Computed values

Task: estimate the r2SCAN with spin–orbit coupling result for C11H17NO9Zn [P1].
Answer: valence spin splitting 0.00 meV and conduction spin splitting 0.00 meV

Q: What does r2SCAN with spin–orbit coupling give for As2TeSe2 [C2/m]?
A: The valence spin splitting is 0.00 meV, the valence spin splitting coefficient α is 0.00 eV Å, the conduction spin splitting is 0.00 meV and the conduction spin splitting coefficient α is 0.00 eV Å.

Q: What does r2SCAN with spin–orbit coupling give for BaSO4 [P21/c]?
A: The valence spin splitting is 0.00 meV, the valence spin splitting coefficient α is 0.00 eV Å, the conduction spin splitting is 0.00 meV and the conduction spin splitting coefficient α is 0.00 eV Å.

Task: estimate the r2SCAN with spin–orbit coupling result for KGaGeO4 [P31c].
Answer: valence spin splitting 0.00 meV and conduction spin splitting 0.00 meV

Task: estimate the r2SCAN with spin–orbit coupling result for C18H34N4O10U [P-1].
Answer: valence spin splitting 0.00 meV, valence spin splitting coefficient α 0.00 eV Å, conduction spin splitting 0.00 meV and conduction spin splitting coefficient α 0.00 eV Å

Q: What does r2SCAN with spin–orbit coupling give for AgGa5Te8 [C2]?
A: The valence spin splitting is 1 meV, the valence spin splitting coefficient α is 0.21 eV Å, the conduction spin splitting is 3 meV and the conduction spin splitting coefficient α is 0.40 eV Å.

Task: estimate the r2SCAN with spin–orbit coupling result for RhSbTe [P213].
Answer: valence spin splitting 5 meV and conduction spin splitting 29 meV

Q: What does r2SCAN with spin–orbit coupling give for RbNaCeCl6 [P-31c]?
A: The valence spin splitting is 0.00 meV, the valence spin splitting coefficient α is 0.00 eV Å, the conduction spin splitting is 0.00 meV and the conduction spin splitting coefficient α is 0.00 eV Å.

Task: estimate the r2SCAN with spin–orbit coupling result for C8H10ClN3O [P-1].
Answer: valence spin splitting 0.00 meV, valence spin splitting coefficient α 0.00 eV Å, conduction spin splitting 0.00 meV and conduction spin splitting coefficient α 0.00 eV Å

Q: What does r2SCAN with spin–orbit coupling give for C16H18RuS2 [P-1]?
A: The valence spin splitting is 0.00 meV, the valence spin splitting coefficient α is 0.00 eV Å, the conduction spin splitting is 0.00 meV and the conduction spin splitting coefficient α is 0.00 eV Å.

Q: What does r2SCAN with spin–orbit coupling give for MgB2O(OH)6 [P42/n]?
A: The valence spin splitting is 0.00 meV, the valence spin splitting coefficient α is 0.00 eV Å, the conduction spin splitting is 0.00 meV and the conduction spin splitting coefficient α is 0.00 eV Å.

Task: estimate the r2SCAN with spin–orbit coupling result for Ba2MgGa2As4 [C2/m].
Answer: valence spin splitting 0.00 meV, valence spin splitting coefficient α 0.00 eV Å, conduction spin splitting 0.00 meV and conduction spin splitting coefficient α 0.00 eV Å

Task: estimate the r2SCAN with spin–orbit coupling result for CsSeO3F [P21/c].
Answer: valence spin splitting 0.00 meV, valence spin splitting coefficient α 0.00 eV Å, conduction spin splitting 0.00 meV and conduction spin splitting coefficient α 0.00 eV Å

Q: What does r2SCAN with spin–orbit coupling give for RbCeF5 [C2/c]?
A: The valence spin splitting is 0.00 meV, the valence spin splitting coefficient α is 0.00 eV Å, the conduction spin splitting is 0.00 meV and the conduction spin splitting coefficient α is 0.00 eV Å.

Task: estimate the r2SCAN with spin–orbit coupling result for BaAgB9O15 [R3c].
Answer: valence spin splitting 0.00 meV and conduction spin splitting 0.00 meV

Q: What does r2SCAN with spin–orbit coupling give for ordered Rb0.5K2.5As [P3m1]?
A: The valence spin splitting is 54 meV and the conduction spin splitting is 0.00 meV.